First-principles data

Calculations on a neutral Ba vacancy in BaIr (R-3m) (28-atom cell, Ba-rich) with SOGGA11 (remark: doubtful: it includes the strain energy of another functional's geometry) yield a formation energy of 2.28 eV.